DFT results

We ran HSE06+D3 on RuS16W7 [Cm] and found that its volume of the conventional unit cell (48 atoms) is 805.0 Å³ and its volume per atom is 16.77 Å³.

When ordered Ba0.5Sr0.5Y2O4 [Pmc21] is calculated with hybrid DFT (HSE06), the volume of the conventional unit cell is 421.4 Å³, the number of atoms in the cell is 28 and the volume per atom is 15.05 Å³.

We ran DFT-LDA on BaSrIn2 [R3m] and found that its volume of the conventional unit cell (hexagonal axes) is 420.3 Å³ and its number of formula units Z is 3.

When ordered SnS0.25Se0.5Te0.25 [P2/m] is calculated with SevenNet-0 (machine-learned potential), the volume of the conventional unit cell (8 atoms) is 227.8 Å³ and the volume per atom is 28.47 Å³.

When Sn5Ge7 [Cm] is calculated with BLYP, the volume of the conventional unit cell (Z = 2) is 758.8 Å³.

We ran DFT (PBEsol) on Au2CdGeSe4 [Amm2] and found that its volume of the conventional unit cell (16 atoms) is 413.0 Å³.

When Al3C3Lu [P63/mmc] is calculated with PET-MAD-S 1.6 (machine-learned potential), the volume of the conventional unit cell is 169.0 Å³ and the number of formula units Z is 2.

We ran rev-vdW-DF2 on NbS4Te2W2 [P3m1] and found that its volume of the conventional unit cell (Z = 1) is 188.3 Å³.